1. NbWB2 (space group Amm2): DFT-r2SCAN plasma frequency 6.22 eV, rms Fermi velocity 6.63 ×10⁵ m/s, resistivity times mean free path 9.17 ×10⁻¹⁶ Ω m², lowest plasma frequency 5.50 eV, highest plasma frequency 6.63 eV, resistivity times mean free path along best axis 8.21 ×10⁻¹⁶ Ω m²
2. Ru2TiAl (space group P4/mmm): DFT-r2SCAN plasma frequency 5.21 eV, rms Fermi velocity 5.03 ×10⁵ m/s, resistivity times mean free path 9.89 ×10⁻¹⁶ Ω m², lowest plasma frequency 4.65 eV, highest plasma frequency 6.18 eV, resistivity times mean free path along best axis 7.68 ×10⁻¹⁶ Ω m²
3. Ba2CaPd4Sn3 (space group P-4m2): DFT-r2SCAN plasma frequency 3.16 eV, rms Fermi velocity 3.99 ×10⁵ m/s, resistivity times mean free path 21.4 ×10⁻¹⁶ Ω m², lowest plasma frequency 2.20 eV, highest plasma frequency 3.55 eV, resistivity times mean free path along best axis 17.5 ×10⁻¹⁶ Ω m²
4. Ti12Sb3Te (space group Pmmm): DFT-r2SCAN plasma frequency 2.57 eV, rms Fermi velocity 2.49 ×10⁵ m/s, resistivity times mean free path 20.4 ×10⁻¹⁶ Ω m², lowest plasma frequency 2.55 eV, highest plasma frequency 2.59 eV, resistivity times mean free path along best axis 20.1 ×10⁻¹⁶ Ω m²
5. NaFe3(CO3)4 (space group R32): r2SCAN+U plasma frequency 0.38 eV, rms Fermi velocity 0.36 ×10⁵ m/s, resistivity times mean free path 132 ×10⁻¹⁶ Ω m², lowest plasma frequency 0.23 eV, highest plasma frequency 0.57 eV, resistivity times mean free path along best axis 61.3 ×10⁻¹⁶ Ω m²
6. Mo2NiRh6 (space group C2/m): DFT-r2SCAN plasma frequency 3.71 eV, rms Fermi velocity 2.76 ×10⁵ m/s, resistivity times mean free path 11.2 ×10⁻¹⁶ Ω m², lowest plasma frequency 3.52 eV, highest plasma frequency 3.88 eV, resistivity times mean free path along best axis 9.79 ×10⁻¹⁶ Ω m²
7. Ir5InGa4 (space group P4/mmm): DFT-r2SCAN plasma frequency 4.92 eV, rms Fermi velocity 6.89 ×10⁵ m/s, resistivity times mean free path 16.7 ×10⁻¹⁶ Ω m², lowest plasma frequency 4.77 eV, highest plasma frequency 4.99 eV, resistivity times mean free path along best axis 16.1 ×10⁻¹⁶ Ω m²
8. Sc5CN4 (space group I4/m): DFT-r2SCAN plasma frequency 3.33 eV, rms Fermi velocity 4.16 ×10⁵ m/s, resistivity times mean free path 20.1 ×10⁻¹⁶ Ω m², lowest plasma frequency 2.71 eV, highest plasma frequency 4.32 eV, resistivity times mean free path along best axis 11.6 ×10⁻¹⁶ Ω m²